[PET-MAD, harmonic, on a structure that the potential relaxed and DFT didn't] yttrium tantalum oxide (Y2TaO5) in P-1, #2: MLIP ratio of the top to the bottom of the first phonon gap (1 if gapless) = 1.02, ZPE (MLIP) = 63.2 meV/atom, S_vib (298 K, MLIP) = 156.8 J/(mol K)
[r²SCAN] Ac-Cd compound AcCd in Pm-3m, #221: hull distance = 0.0 meV/atom, cohesive energy per atom = 2.64 eV/atom, density of states at the Fermi energy = 1.06 per eV per atom, γ_band = 5.00 mJ/(mol K²), crystal density = 8.33 g/cm³, DFT+SOC formation energy = -0.336 eV/atom
[r²SCAN] Pd2In: ΔV/V on formation from the elements = -11.7 %, formation enthalpy = -166.8 kJ/mol, energy relative to competing phases = -3.9 kJ/mol, Young's modulus E = 104 GPa, volume modulus of elasticity = 146 GPa, shear modulus = 38 GPa
[r²SCAN] Ba4Al5 in P63/mmc: heat capacity at constant volume (50 K) = 91.8 J/(mol K), heat capacity at constant volume (100 K) = 157.5 J/(mol K), heat capacity at constant volume (200 K) = 201.6 J/(mol K), heat capacity at constant volume (298 K) = 213.3 J/(mol K), heat capacity at constant volume (600 K) = 221.4 J/(mol K), heat capacity at constant volume (1000 K) = 223.2 J/(mol K)
[a learned potential, harmonic, on a structure that the potential relaxed and DFT didn't] Ge3SiO8 in P2_1/c, #14: MLIP ratio of the top to the bottom of the first phonon gap (1 if gapless) = 1, ZPE (MLIP) = 93.5 meV/atom, S_vib (298 K, MLIP) = 138 J/(mol K)
[r²SCAN] Sr-Au compound SrAu in Pnma, #62: hull distance = 0.0 meV/atom, cohesive energy per atom = 3.43 eV/atom, density of states at the Fermi energy = 0.48 per eV per atom, γ_band = 2.28 mJ/(mol K²), crystal density = 8.05 g/cm³, DFT+SOC formation energy = -0.819 eV/atom
[r2SCAN+rVV10] La-Y-Bi compound LaYBi in I4/mmm, #139: hull distance = 34 meV/atom, cohesive energy per atom = 4.54 eV/atom, density of states at the Fermi energy = 0.77 per eV per atom, γ_band = 5.43 mJ/(mol K²), crystal density = 7.93 g/cm³, DFT+SOC formation energy = -0.811 eV/atom
[r²SCAN] Ag-Al-Sn compound Ag12AlSn3 in P4/mmm, #123: hull distance = 51 meV/atom, cohesive energy per atom = 2.96 eV/atom, density of states at the Fermi energy = 0.29 per eV per atom, γ_band = 11.0 mJ/(mol K²), crystal density = 9.51 g/cm³, DFT+SOC formation energy = 0.032 eV/atom
[r²SCAN] hafnium titanium nickel antimonide (HfTi2Ni4Sb4) in I-42m, #121: vibrational contribution to the entropy at 50 K = 25 J/(mol K), vibrational contribution to the entropy at 100 K = 100 J/(mol K), vibrational contribution to the entropy at 200 K = 240 J/(mol K), vibrational contribution to the entropy at 298 K = 338 J/(mol K), vibrational contribution to the entropy at 600 K = 522 J/(mol K), vibrational contribution to the entropy at 1000 K = 661 J/(mol K)
[PBEsol+DMFT] Ru2Co2Cu2AlGa in P4mm, 1 + 1 superlattice: electronic specific-heat coefficient γ = 41.488 mJ/(mol K²)
[r²SCAN] rhombohedral LaAlO3 in R-3c: heat capacity at constant volume (50 K) = 12.5 J/(mol K), heat capacity at constant volume (100 K) = 35.0 J/(mol K), heat capacity at constant volume (200 K) = 72.0 J/(mol K), heat capacity at constant volume (298 K) = 93.5 J/(mol K), heat capacity at constant volume (600 K) = 115.0 J/(mol K), heat capacity at constant volume (1000 K) = 121.0 J/(mol K); vs experiment: heat capacity = 185.29 J/(mol K) for La2Al2O6 (298 K)
[r²SCAN] calcium copper germanide (Ca3Cu4Ge4) in Immm, #71: hull distance = 40 meV/atom, cohesive energy per atom = 3.82 eV/atom, density of states at the Fermi energy = 0.44 per eV per atom, γ_band = 11.4 mJ/(mol K²), crystal density = 5.57 g/cm³